DFT results

Q: What does r²SCAN+rVV10 give for GaCr14Te28 (space group P-3) (remark: the magnetic order is undecided)?
A: The net moment per formula unit is 0.00 μB.

Task: estimate the r²SCAN+rVV10 result for Rb3K2US6 (space group C2/m).
Answer: net moment per formula unit 1.00 μB

Q: What does WC give for V2MnRu3 (space group P4/mmm) (remark: not the ground state)?
A: The net moment per formula unit is 4.21 μB.

Task: estimate the r2SCAN meta-GGA result for MnCoAs (space group P4/nmm, no. 129) (remark: other calculations of this phase find no net moment).
Answer: net moment per formula unit 3.21 μB

Task: estimate the HSE06 hybrid DFT result for MoPO5 (space group C2/c) (remark: another spin order may be lower).
Answer: net moment per formula unit 1.00 μB

Q: What does PBEsol+SOC give for neptunium tetrachloride (NpCl4) (space group I41/amd, no. 141)?
A: The net moment per formula unit is 2.65 μB.

Q: What does r2SCAN meta-GGA give for Ni6PtSb (space group Fm-3m, no. 225)?
A: The net moment per formula unit is 3.62 μB.

Task: estimate the HSE03 result for hexagonal MnCoGe.
Answer: net moment per formula unit 4.81 μB

Task: estimate the vdW-DF-cx result for MnFeNi4Si2 (space group P4/mmm, no. 123) (remark: another spin order may be lower).
Answer: net moment per formula unit 6.38 μB

Q: What does r2SCAN meta-GGA give for BaSrCrNbO6 (space group F-43m, no. 216) (remark: not the ground state)?
A: The net moment per formula unit is 3.0 μB.

Q: What does r2SCAN meta-GGA give for Zn35MoO36 (space group P3m1, no. 156) (remark: the magnetic order is undecided)?
A: The net moment per formula unit is 2.05 μB.

Q: What does r2SCAN meta-GGA give for Al2GeO4(OH)2 (space group C2/c)?
A: The net moment per formula unit is 0.00 μB.

Task: estimate the rev-vdW-DF2 result for AuBrF (space group C2/m).
Answer: net moment per formula unit 0.00 μB

Q: What does r2SCAN meta-GGA give for BaBiSnF7 (space group P4mm)?
A: The net moment per formula unit is 0.00 μB.

Q: What does LDA (VWN) give for CrMoN2 (space group P4/mmm, no. 123) (remark: another spin order may be lower)?
A: The net moment per formula unit is 2.01 μB.

Q: What does r2SCAN meta-GGA give for MnAu14Al (space group P4/mmm, no. 123)?
A: The net moment per formula unit is 0.00 μB.

Task: estimate the r²SCAN+U result for KSr2Ni2O6 (space group C2, no. 5).
Answer: net moment per formula unit 0.00 μB

Task: estimate the DFT (PBEsol) result for FeCo3Ga4 (space group P4/mmm, no. 123) (remark: doubtful).
Answer: net moment per formula unit 0.16 μB

Q: What does r2SCAN meta-GGA give for V2Ni6Ru (space group C2/m, no. 12)?
A: The net moment per formula unit is 1.76 μB.

Q: What does r²SCAN+rVV10 give for Ni17Ge4Se4 (space group P4mm)?
A: The net moment per formula unit is 0.15 μB.

Q: What does r2SCAN meta-GGA give for LiAu2Sb (space group Pmmn, no. 59)?
A: The net moment per formula unit is 0.00 μB.

Q: What does r²SCAN+rVV10 give for MnCo4Al2In (space group Pmmm, no. 47) (remark: doubtful; another spin order may be lower)?
A: The net moment per formula unit is 4.88 μB.

Task: estimate the HSE06 hybrid DFT result for AgZn2InPo4 (space group I-42m, no. 121).
Answer: net moment per formula unit 0.00 μB

Task: estimate the r2SCAN meta-GGA result for AgYSe2 (space group R-3m, no. 166).
Answer: net moment per formula unit 0.00 μB